DFT results

compound; symmetry; case; theory; remark; result
orthorhombic Y2CaO4; Cmcm; antisite Ca on the Y sublattice, in the growth that favours it most; r2SCAN with HSE06 band edges; further charges may be stable; "formation energy with Fermi level at valence band top (charge 0) 1.27 eV; formation energy with Fermi level at valence band top (charge -1) 2.23 eV"
tetragonal Ir4RuW5; P4/mmm; -; PET-OMat-S (machine-learned potential); -; bulk modulus 319 GPa
triclinic CoCuK2Cl6; P-1; -; r2SCAN+U; -; "energy above hull 23 meV/atom; density 2.94 g/cm³"
monoclinic La4AsSeS2; P2/m; -; r2SCAN+rVV10; -; "mean Bader basin volume (La) 22.9 Å³; mean Bader basin volume (As) 34.0 Å³; mean Bader basin volume (Se) 32.6 Å³; mean Bader basin volume (S) 28.8 Å³"
2D heterostructure PtSSe/HgI2; -; -; r2SCAN+rVV10 with HSE06 band edges; -; electron barrier from the lower sheet into the upper -0.00626 eV
L12 TiIr3; Pm-3m; -; r2SCAN meta-GGA; -; "unscreened plasma energy of free electrons 6.04 eV; sunlight absorbed by an opaque piece 37 %; daylight through a 10 nm film 9 %; mean interband ε2 from 800 to 2500 nm 32"
cubic Pt2W3N; P4132; -; r2SCAN meta-GGA; -; "field gradient Vzz (W) -12.6 ×10²¹ V/m²; field gradient's asymmetry (W) 0.78; field gradient Vzz (N) 1.33 ×10²¹ V/m²; field gradient's asymmetry (N) 0.00; quadrupole coupling size (N) 0.656 MHz; highest NQR line (N) 0.492 MHz"
hexagonal Ga2CuMg3Gd3; P-62m; -; r2SCAN meta-GGA; -; volume 22.5 Å³/atom
tetragonal AuPd5P; P4/mmm; -; r2SCAN meta-GGA; -; "permittivity at 633 nm (ε1) -4.1; permittivity at 633 nm (ε2) 17"
GaN(10-10) (P63mc)/SiB3(110) (Imma) interface; -; -; r2SCAN+rVV10; -; "work of separation 2.60 J/m²; shortest distance across 1.52 Å; interface dipole 0.354 eV"
rhombohedral barium orthotellurate; R-3; at 600 K; r2SCAN meta-GGA; -; "lattice thermal conductivity (a) 1.6 W/(m K); lattice thermal conductivity (b) 1.6 W/(m K); lattice thermal conductivity (c) 1.4 W/(m K)"
tetragonal Pt12Mn3Ti; P4/mmm; -; r2SCAN meta-GGA; -; "magnetisation 0.68 T; spin polarisation at Fermi level 18 %"